Simulation summary

HfNiRhIn [F-43m] / DFT (r2SCAN) / closest Hf–Ni contact distance: 2.75 angstrom / closest Hf–Rh contact distance: 2.75 angstrom / closest Ni–In contact distance: 2.75 angstrom
film of Cr(110) (Im-3m) on CdS(110) (F-43m) / r2SCAN+rVV10 (remark: this method failed a lab check: work of separation) / work of separation: 2.20 J m-2
MgNiGe2O6 [R3] / r2SCAN+U / largest local moment: 1.70 μB / magnetic polarization J: 0.00 T / FM stabilisation energy against the most favourable competing order: -2 meV per magnetic atom
niobium(V) oxybromide [P-42_1m] / hybrid DFT (HSE06) / theoretical minimum direct band gap: 2.97 eV / bandgap calculated with spin–orbit coupling (SOC): 2.92 eV
calcium thioaluminate [P-42m] / MACE-MPA-0 (machine-learned potential) / lowest optical phonon frequency at Γ (imaginary shown as negative): 95.07 cm-1
RuOF2 [Pca21] / r2SCAN+rVV10 / average QTAIM atomic volume of Ru: 10.4 Å³ / average QTAIM atomic volume of O: 9.4 Å³ / average QTAIM atomic volume of F: 12.5 Å³
Sr2MnN2 [C2/m] / DFT (r2SCAN) / E_above_hull: 34 meV per atom / cohesive energy Ec: 4.07 eV/atom / volumetric mass density: 4.71 g/cm³
Cu2GeF8 [C2/m] / r2SCAN+rVV10 / CBM effective mass: 30.00 mₑ
SrNiSeO6 [P312], at a pressure of 2 GPa / SG4 (remark: doubtful) / total (electronic + ionic) dielectric constant: 11.0
LiTa4C4 [I4/m] / DFT (r2SCAN) / r2SCAN logarithmically averaged phonon energy ħω_log: 31.7 meV / London magnetic penetration depth of the defect-free crystal from r2SCAN: 48 nm / coherence length ξ of the defect-free superconductor calculated with the r2SCAN functional: 571 nm / Fermi-surface variation of the superconducting energy gap Δ calculated with r2SCAN: 34 % / r2SCAN product λ⟨ω²⟩ of EPC constant and mean square phonon frequency: 1057 meV²
Pd2Ga on InAlAs2(001) / r2SCAN with HSE06 band edges (remark: this method failed its lab check) / Ec − EF at the interface: 0.54 eV / EF − Ev at the interface: 0.82 eV
Li2ZnMn3O8 [P2_13] / r2SCAN+U / bulk-to-shear modulus ratio: 2.00 / longitudinal sound velocity: 7.22 km/s / transverse wave speed cT: 3.96 km/s / Debye velocity: 4.41 km/s / θD: 615 K / κL,min: 1.9 W/(m·K)